{"formula": "Sc2(CN2)3", "sg": "C2/m", "case": "electrons", "xc": "r2SCAN + SOC", "thermoelectric power (TEP) at 600 K with doping of 1e+18 per cubic centimetre [μV K⁻¹]": -663, "thermoelectric power (TEP) at 600 K with doping of 1e+19 per cubic centimetre [μV K⁻¹]": -465, "thermoelectric power (TEP) at 600 K with doping of 1e+20 per cubic centimetre [μV K⁻¹]": -267, "thermoelectric power (TEP) at 600 K with doping of 1e+21 per cubic centimetre [μV K⁻¹]": -80}
{"formula": "NaReO₄ (sodium perrhenate)", "sg": "I4₁/a", "case": "p-type conduction", "xc": "HSE06 + SOC", "thermoelectric power (TEP) at 600 K with doping of 1e+18 per cubic centimetre [μV K⁻¹]": 831, "thermoelectric power (TEP) at 600 K with doping of 1e+19 per cubic centimetre [μV K⁻¹]": 633, "thermoelectric power (TEP) at 600 K with doping of 1e+20 per cubic centimetre [μV K⁻¹]": 436, "thermoelectric power (TEP) at 600 K with doping of 1e+21 per cubic centimetre [μV K⁻¹]": 249}
{"formula": "Sc2Pt3Si2", "sg": "Pbam", "case": "electrons", "xc": "r2SCAN + SOC", "remark": "The undoped crystal's own electrons and holes change the coefficient by 10 μV/K or more up to 10²¹ per cm³ at 300 K, up to 10²¹ at 600 K and up to 10²¹ at 900 K, and the second set's often at heavier doping and lower temperature too. Those values, of which some even have their sign reversed, hang on the overlap, and on giving electrons and holes the same relaxation time. HSE06 gives these bands no gap", "thermoelectric power (TEP) at 600 K with doping of 1e+18 per cubic centimetre [μV K⁻¹]": 12, "thermoelectric power (TEP) at 600 K with doping of 1e+19 per cubic centimetre [μV K⁻¹]": 12, "thermoelectric power (TEP) at 600 K with doping of 1e+20 per cubic centimetre [μV K⁻¹]": 11, "thermoelectric power (TEP) at 600 K with doping of 1e+21 per cubic centimetre [μV K⁻¹]": 3}
{"formula": "CsCd(NO₂)₃ (cesium cadmium nitrite)", "sg": "R3", "case": "free carriers (electrons)", "xc": "r2SCAN + SOC", "remark": "The electrons are so heavy that they may hop rather than move in bands, which the calculation assumes", "thermoelectric power (TEP) at 600 K with doping of 1e+18 per cubic centimetre [μV K⁻¹]": -890, "thermoelectric power (TEP) at 600 K with doping of 1e+19 per cubic centimetre [μV K⁻¹]": -691, "thermoelectric power (TEP) at 600 K with doping of 1e+20 per cubic centimetre [μV K⁻¹]": -493, "thermoelectric power (TEP) at 600 K with doping of 1e+21 per cubic centimetre [μV K⁻¹]": -293}
{"formula": "LaYZr₂O₇", "sg": "Imma", "case": "p-type conduction", "xc": "r2SCAN + SOC", "thermoelectric power (TEP) at 600 K with doping of 1e+18 per cubic centimetre [μV K⁻¹]": 788, "thermoelectric power (TEP) at 600 K with doping of 1e+19 per cubic centimetre [μV K⁻¹]": 590, "thermoelectric power (TEP) at 600 K with doping of 1e+20 per cubic centimetre [μV K⁻¹]": 392, "thermoelectric power (TEP) at 600 K with doping of 1e+21 per cubic centimetre [μV K⁻¹]": 197}
{"formula": "Bi2InS4F", "sg": "C2/m", "case": "electrons", "xc": "HSE06 + SOC", "thermoelectric power (TEP) at 600 K with doping of 1e+18 per cubic centimetre [μV K⁻¹]": -638, "thermoelectric power (TEP) at 600 K with doping of 1e+19 per cubic centimetre [μV K⁻¹]": -440, "thermoelectric power (TEP) at 600 K with doping of 1e+20 per cubic centimetre [μV K⁻¹]": -245, "thermoelectric power (TEP) at 600 K with doping of 1e+21 per cubic centimetre [μV K⁻¹]": -84}
{"formula": "Nb2P4O15", "sg": "P21", "case": "electrons", "xc": "r2SCAN + SOC", "remark": "The electrons are so heavy that they may hop rather than move in bands, which the calculation assumes", "thermoelectric power (TEP) at 600 K with doping of 1e+18 per cubic centimetre [μV K⁻¹]": -713, "thermoelectric power (TEP) at 600 K with doping of 1e+19 per cubic centimetre [μV K⁻¹]": -514, "thermoelectric power (TEP) at 600 K with doping of 1e+20 per cubic centimetre [μV K⁻¹]": -315, "thermoelectric power (TEP) at 600 K with doping of 1e+21 per cubic centimetre [μV K⁻¹]": -111}
{"formula": "SrC2O2N2", "sg": "R3c", "case": "electrons", "xc": "HSE06 + SOC", "thermoelectric power (TEP) at 600 K with doping of 1e+18 per cubic centimetre [μV K⁻¹]": -758, "thermoelectric power (TEP) at 600 K with doping of 1e+19 per cubic centimetre [μV K⁻¹]": -560, "thermoelectric power (TEP) at 600 K with doping of 1e+20 per cubic centimetre [μV K⁻¹]": -361, "thermoelectric power (TEP) at 600 K with doping of 1e+21 per cubic centimetre [μV K⁻¹]": -160}
{"formula": "AgRh(SO₄)₂", "sg": "C2/m", "case": "free carriers (electrons)", "xc": "r2SCAN + SOC", "thermoelectric power (TEP) at 600 K with doping of 1e+18 per cubic centimetre [μV K⁻¹]": -776, "thermoelectric power (TEP) at 600 K with doping of 1e+19 per cubic centimetre [μV K⁻¹]": -578, "thermoelectric power (TEP) at 600 K with doping of 1e+20 per cubic centimetre [μV K⁻¹]": -380, "thermoelectric power (TEP) at 600 K with doping of 1e+21 per cubic centimetre [μV K⁻¹]": -184}
{"formula": "SbPO₄ (antimony phosphate)", "sg": "P2₁/m", "case": "p-type conduction", "xc": "r2SCAN + SOC", "thermoelectric power (TEP) at 600 K with doping of 1e+18 per cubic centimetre [μV K⁻¹]": 670, "thermoelectric power (TEP) at 600 K with doping of 1e+19 per cubic centimetre [μV K⁻¹]": 473, "thermoelectric power (TEP) at 600 K with doping of 1e+20 per cubic centimetre [μV K⁻¹]": 280, "thermoelectric power (TEP) at 600 K with doping of 1e+21 per cubic centimetre [μV K⁻¹]": 124}
{"formula": "Cs₂Li₁₄Pb₃O₁₄", "sg": "Immm", "case": "p-type conduction", "xc": "r2SCAN + SOC", "thermoelectric power (TEP) at 600 K with doping of 1e+18 per cubic centimetre [μV K⁻¹]": 803, "thermoelectric power (TEP) at 600 K with doping of 1e+19 per cubic centimetre [μV K⁻¹]": 605, "thermoelectric power (TEP) at 600 K with doping of 1e+20 per cubic centimetre [μV K⁻¹]": 407, "thermoelectric power (TEP) at 600 K with doping of 1e+21 per cubic centimetre [μV K⁻¹]": 217}
{"formula": "ScAlCO", "sg": "R3̄m", "case": "free carriers (electrons)", "xc": "r2SCAN + SOC", "remark": "The undoped crystal's own electrons and holes change the coefficient by 10 μV/K or more up to 10¹⁸ per cm³ at 600 K and up to 10¹⁹ at 900 K, and the second set's often at heavier doping and lower temperature too. Those values hang on the gap, and on giving electrons and holes the same relaxation time. r2SCAN usually makes a gap too narrow. HSE06 gives these bands a gap of 1.18 eV", "thermoelectric power (TEP) at 600 K with doping of 1e+18 per cubic centimetre [μV K⁻¹]": -506, "thermoelectric power (TEP) at 600 K with doping of 1e+19 per cubic centimetre [μV K⁻¹]": -441, "thermoelectric power (TEP) at 600 K with doping of 1e+20 per cubic centimetre [μV K⁻¹]": -249, "thermoelectric power (TEP) at 600 K with doping of 1e+21 per cubic centimetre [μV K⁻¹]": -80}